* Ti4ZnGe7 [I-4m2]: r²SCAN nearest-neighbour spacing d(Ge–Ge) 2.59 Å, Zn–Ge nearest-neighbor distance 2.59 Å, Ti–Ge nearest-neighbor distance 2.61 Å
* ErPr2Cs3Te6 [C2/m]: r2SCAN+rVV10 Er–Te nearest-neighbor distance 3.09 Å, Pr–Te nearest-neighbor distance 3.20 Å, Cs–Te nearest-neighbor distance 3.76 Å
* NiSBr [Pmmn]: r2SCAN+rVV10 Ni–S nearest-neighbor distance 2.24 Å, Ni–Br nearest-neighbor distance 2.39 Å
* Bi3Ag8Ca [P3m1]: r²SCAN nearest-neighbour spacing d(Ag–Ag) 2.82 Å, Ag–Bi nearest-neighbor distance 3.17 Å, Ca–Ag nearest-neighbor distance 3.31 Å
* Cs5AuBr4 [I4/mmm]: r2SCAN+rVV10 Cs–Au nearest-neighbor distance 3.59 Å, Cs–Br nearest-neighbor distance 3.59 Å
* FeBiSr2O6 [I4/m]: r2SCAN+U Fe–O nearest-neighbor distance 2.00 Å, Bi–O nearest-neighbor distance 2.09 Å, Sr–O nearest-neighbor distance 2.60 Å
* BaLaGaS4 [P21/m]: r2SCAN+rVV10 Ga–S nearest-neighbor distance 2.25 Å, La–S nearest-neighbor distance 2.90 Å, Ba–S nearest-neighbor distance 3.09 Å
* Na2CuO4H4 [Pna21]: r²SCAN O–H nearest-neighbor distance 0.96 Å, Cu–O nearest-neighbor distance 1.94 Å, Na–O nearest-neighbor distance 2.26 Å
* Zn3Ag6Mg [P21/m]: r²SCAN Ag–Zn nearest-neighbor distance 2.67 Å, nearest-neighbour spacing d(Ag–Ag) 2.82 Å, Mg–Ag nearest-neighbor distance 2.84 Å
* Rb5PuO6 [C2/m]: r2SCAN+U Pu–O nearest-neighbor distance 2.02 Å, Rb–O nearest-neighbor distance 2.77 Å
* PdHfMg [P4/nmm]: r²SCAN Mg–Pd nearest-neighbor distance 2.76 Å, Hf–Pd nearest-neighbor distance 2.85 Å
* PdAg2SrF6 [P21/c]: r²SCAN Pd–F nearest-neighbor distance 1.96 Å, Ag–F nearest-neighbor distance 2.26 Å, Sr–F nearest-neighbor distance 2.44 Å
* Ag2Ca5 [C2/c]: r²SCAN Ca–Ag nearest-neighbor distance 3.05 Å
* MnAg2K3Cl8 [P-3m1]: r2SCAN+U+rVV10 Ag–Cl nearest-neighbor distance 2.37 Å, Mn–Cl nearest-neighbor distance 2.42 Å, K–Cl nearest-neighbor distance 2.93 Å
* PtMnCl6 [C2]: r2SCAN+U+rVV10 Pt–Cl nearest-neighbor distance 2.33 Å, Mn–Cl nearest-neighbor distance 2.51 Å
* La2Rh4Ge3Sb [P-4m2]: r²SCAN Rh–Ge nearest-neighbor distance 2.47 Å, Rh–Sb nearest-neighbor distance 2.57 Å, La–Rh nearest-neighbor distance 3.30 Å
* Ti2CaSrGe2O10 [P21]: r²SCAN Ge–O nearest-neighbor distance 1.75 Å, Ti–O nearest-neighbor distance 1.80 Å, Ca–O nearest-neighbor distance 2.32 Å, Sr–O nearest-neighbor distance 2.43 Å
* Re6Ba4O19 [I23]: r²SCAN Re–O nearest-neighbor distance 1.92 Å, Ba–O nearest-neighbor distance 2.51 Å
* Sn6CaSr2 [C2/m]: r²SCAN nearest-neighbour spacing d(Sn–Sn) 2.91 Å, Ca–Sn nearest-neighbor distance 3.17 Å, Sr–Sn nearest-neighbor distance 3.52 Å
* AuYTe2 [Cm]: r2SCAN+rVV10 Au–Te nearest-neighbor distance 2.73 Å, Y–Au nearest-neighbor distance 2.99 Å, Y–Te nearest-neighbor distance 2.99 Å
* Rb2CsTe2 [Cmcm]: r2SCAN+rVV10 nearest-neighbour spacing d(Te–Te) 3.04 Å, Rb–Te nearest-neighbor distance 3.52 Å, Cs–Te nearest-neighbor distance 3.77 Å
* Cu2Pt7Y3 [R-3m]: r²SCAN Pt–Cu nearest-neighbor distance 2.57 Å, nearest-neighbour spacing d(Pt–Pt) 2.67 Å, Y–Pt nearest-neighbor distance 3.07 Å, Y–Cu nearest-neighbor distance 3.11 Å
* Sn2SbCl7 [C2/c]: r2SCAN+rVV10 Sb–Cl nearest-neighbor distance 2.43 Å, Sn–Cl nearest-neighbor distance 2.46 Å
* Sn2GaAu7Sb2 [I4/mmm]: r²SCAN Au–Sn nearest-neighbor distance 2.68 Å, Au–Sb nearest-neighbor distance 2.70 Å, Au–Ga nearest-neighbor distance 2.90 Å
* RhNi3 [I4/mmm]: r²SCAN nearest-neighbour spacing d(Ni–Ni) 2.53 Å, Ni–Rh nearest-neighbor distance 2.53 Å
* HgAgRb2Cl6 [P21/c]: r2SCAN+rVV10 Hg–Cl nearest-neighbor distance 2.41 Å, Ag–Cl nearest-neighbor distance 2.46 Å, Rb–Cl nearest-neighbor distance 3.30 Å
* C11H10Br2O2 [P-1]: r2SCAN+rVV10 C–H nearest-neighbor distance 1.08 Å, C–O nearest-neighbor distance 1.21 Å, nearest-neighbour spacing d(C–C) 1.38 Å, C–Br nearest-neighbor distance 1.90 Å
* AgLaTeS [R-3m]: r2SCAN+rVV10 La–S nearest-neighbor distance 2.82 Å, Ag–Te nearest-neighbor distance 2.85 Å
* Na7Y2P7O24 [P2/c]: r²SCAN P–O nearest-neighbor distance 1.49 Å, Y–O nearest-neighbor distance 2.18 Å, Na–O nearest-neighbor distance 2.26 Å
* TaNb2Mo2 [Cmcm]: r²SCAN Nb–Mo nearest-neighbor distance 2.74 Å, Ta–Mo nearest-neighbor distance 2.75 Å
* BeCsBr3 [C2/m]: r2SCAN+rVV10 Be–Br nearest-neighbor distance 2.14 Å, Cs–Br nearest-neighbor distance 3.65 Å
* RbCdPuS3 [P21/m]: r2SCAN+rVV10 Cd–S nearest-neighbor distance 2.47 Å, Pu–S nearest-neighbor distance 2.74 Å, Rb–S nearest-neighbor distance 3.35 Å